Simulation summary

r2SCAN + spin-orbit coupling gives NbFeNiRh (space group Pmmm) a magnetic anisotropy constant of 0.28 MJ/m³, a magnetic anisotropy energy of 0.091 meV per magnetic atom, a magnetic anisotropy field of 1.7 T, a magnetic hardness parameter of 1.47, a bound on the energy product of 32 kJ/m³ and a spin magnetisation of 0.40 T.

r2SCAN + spin-orbit coupling gives BaFeIrAs2 (space group I-4m2) a magnetic anisotropy constant of 14.0 MJ/m³ and a magnetic anisotropy energy of 9.3 meV per magnetic atom.